Calculated properties

Calculations on the (001) surface plane of Mg(H2SO4)2(HSO4)2 [P2_1/c] (top layer O, then HO (out of HO2), H (out of HO2), O, O, half a plane of S, HO, 2 O (out of HO2), O (out of HO2) and Mg) with r²SCAN+rVV10 yield a Δz of surface O (positive away from the slab center) of 0.12 angstrom.
With DFT-r2SCAN, we obtain for the (01-11) surface of Ag2CrO2 [P-3m1] (ending in O over Ag) a Δz of surface O (positive away from the slab center) of -0.04 angstrom.
With r²SCAN+rVV10, we obtain for the (110) surface plane of Bi3GeS6 [Cmc2_1] (top layer S, then Bi) a Δz of surface S (positive away from the slab center) of -0.11 angstrom.
Calculations on the (100) surface plane of Ca5In2N4 [Cmce] (top layer Ca5In2N4, then Ca5In2N4) with DFT-r2SCAN yield a Δz of surface In (positive away from the slab center) of 0.11 angstrom.
With DFT-r2SCAN, we obtain for the (110) surface plane of Gd2Ti2O7 [Cmc2_1] (top layer O, then Ti) a Δz of surface O (positive away from the slab center) of 0.34 angstrom.
With r²SCAN+rVV10, we obtain for the (110) surface plane of C24H20BNa [I-42m] (top layer H, then C) a Δz of surface H (positive away from the slab center) of 0.12 angstrom.
Calculations on the (101) surface plane of Ca2In [Pnma] (top layer In, then Ca and Ca) with DFT-r2SCAN yield a Δz of surface In (positive away from the slab center) of -0.17 angstrom.
Calculations on the (110) surface plane of zinc-blende GeSi [F-43m] (top layer GeSi, then GeSi) with DFT-r2SCAN yield a Δz of surface Ge (positive away from the slab center) of 0.27 angstrom and a Δz of surface Si (positive away from the slab center) of -0.50 angstrom.
Calculations on the (10-10) surface of ThAl3 [P63/mmc] (ending in Th over Al) with DFT-r2SCAN yield a Δz of surface Th (positive away from the slab center) of -0.28 angstrom.
Calculations on the (001) surface plane of BiS2 [C2/m] (top layer S, then S and Bi) with r²SCAN+rVV10 yield a Δz of surface S (positive away from the slab center) of 0.05 angstrom.
Calculations on the (120) surface plane of NaMoSbO5 [P2_1/c] (top layer O, then O, Mo, Na, O, O and SbO) with DFT-r2SCAN yield a Δz of surface O (positive away from the slab center) of -0.27 angstrom.
Calculations on the (111) surface plane of cubic Heusler Ni2MnGa (top layer half a plane of Mn, then Ni) with DFT-r2SCAN yield a Δz of surface Mn (positive away from the slab center) of -0.08 angstrom.
Calculations on the (100) surface of YZr2F11 [Ibam] (ending in F (out of ZrF) over 2 F, Zr (out of ZrF) and 2 F) with DFT-r2SCAN yield a Δz of surface F (positive away from the slab center) of 0.33 angstrom.
Calculations on the (100) surface of Cd2ZnS3 [Imm2] (ending in Cd2ZnS3 over Cd2ZnS3) with DFT-r2SCAN yield a Δz of surface Cd (positive away from the slab center) of -0.41 angstrom and a Δz of surface Zn (positive away from the slab center) of -0.52 angstrom.
With DFT-r2SCAN, we obtain for the (001) surface plane of MgAu2F8 [P2_1/c] (top layer F, then F and Au) a Δz of surface F (positive away from the slab center) of 0.16 angstrom.
Calculations on the (31-1) surface plane of Sr2Ag2Sn [C2/c] (top layer Ag, then Ag and Sr) with DFT-r2SCAN yield a Δz of surface Ag (positive away from the slab center) of -0.16 angstrom.
Calculations on the (010) surface of K2H7P3O9 [P-1] (ending in H over KH) with DFT-r2SCAN yield a Δz of surface H (positive away from the slab center) of 0.03 angstrom.
With DFT-r2SCAN, we obtain for the (001) surface plane of BaInGa [C2/m] (top layer Ba, then In) a Δz of surface Ba (positive away from the slab center) of 0.11 angstrom.
With DFT-r2SCAN, we obtain for the (001) surface plane of MoPt2-type VNi2 (top layer Ni, then V) a Δz of surface Ni (positive away from the slab center) of -0.06 angstrom.
Calculations on the (101) surface plane of ErCoGa5 [P4/mmm] (top layer half a plane of Er, then Ga) with DFT-r2SCAN yield a Δz of surface Er (positive away from the slab center) of -0.10 angstrom.
With DFT-r2SCAN, we obtain for the (001) surface of Ca4Pt3Au [P4/mmm] (ending in half a plane of PtAu over 2 Ca) a Δz of surface Pt (positive away from the slab center) of -0.39 angstrom and a Δz of surface Au (positive away from the slab center) of -0.09 angstrom.
With DFT-r2SCAN, we obtain for the (114) surface plane of D023 TiAl3 (top layer TiAl3, then TiAl3) a Δz of surface Ti (positive away from the slab center) of -0.11 angstrom.
With DFT-r2SCAN, we obtain for the (011) surface of Ba6Ge5N2 [Pmmn] (ending in half a plane of Ba over Ge) a Δz of surface Ba (positive away from the slab center) of -0.01 angstrom.
Calculations on the (311) surface plane of cubic Laves phase YbRh2 (top layer half a plane of Rh, then Yb) with DFT-r2SCAN yield a Δz of surface Rh (positive away from the slab center) of -0.23 angstrom.